Computed values

Within HSEsol, trigonal Cs3Sb2I6Cl3 [P-3m1] is found to have a volume of the unit cell (Z = 1) of 562.1 Å³. tetragonal Mn6SiGe [P4/mmm] was studied in MACE-MPA-0 (machine-learned potential), where its unit cell volume equals 91.38 Å³ and its number of formula units Z equals 1. Within r2SCAN, tetragonal RbLiMnO2 [I-4m2] is found to have a unit cell volume (10 atoms) of 148.0 Å³. monoclinic CsKGeF6 [C2] was studied in SevenNet-l3i5 (machine-learned potential), where its volume of the conventional unit cell (Z = 2) equals 399.3 Å³. tetragonal LaPtCuZn2 [P4/nmm] was studied in PBEsol, where its unit cell volume equals 183.4 Å³ and its number of formula units Z equals 2. orthorhombic Mg3Zr2O7 [Cmc2_1] was studied in MACE-MPA-0 (machine-learned potential), where its cell volume (Z = 4) equals 571.6 Å³. Within PBEsol, cubic ordered Zr0.5Ti0.5Ir2 [F-43m] is found to have a unit cell volume of 385.6 Å³ and a number of atoms in the cell of 24. Within r2SCAN+rVV10, cubic La3Au3Bi4 [I-43d] is found to have a conventional cell volume (40 atoms) of 1104 Å³. Within r2SCAN, orthorhombic W2Pd3Pt3 [C222] is found to have a cell volume (16 atoms) of 240.9 Å³ and a volume per atom of 15.06 Å³. Within r2SCAN+rVV10, Th3P4-type Th3As4 is found to have a volume of the unit cell of 698.3 Å³ and a number of formula units Z of 4. Within r2SCAN+rVV10, tetragonal RbCu2Sb2 [I4/mmm] is found to have a unit cell volume of 236.2 Å³ and a number of formula units Z of 2. Within r2SCAN, orthorhombic ScZr2S4 [Cmmm] is found to have a unit cell volume (14 atoms) of 276.5 Å³ and a volume per atom of 19.75 Å³.